Computed values

| Crystal | Space group | Method | Result |
|---|---|---|---|
| trigonal Cs$_2$I$_6$LiNi | P$\bar{3}$m1 | r2SCAN+U+rVV10 | highest pure quadrupole resonance frequency of iodine 199 MHz |
| cubic Fr$_2$AgCmBr$_6$ | Fm$\bar{3}$m | r2SCAN+rVV10 | highest pure quadrupole resonance frequency of bromine 46.6 MHz |
| cubic Ba$_2$BiO$_6$Ta | Fm$\bar{3}$m | DFT (r2SCAN) | highest pure quadrupole resonance frequency of oxygen 0.301 MHz |
| cubic Ba$_2$NbO$_6$Rh | Fm$\bar{3}$m | DFT (r2SCAN) | highest pure quadrupole resonance frequency of oxygen 1.51 MHz |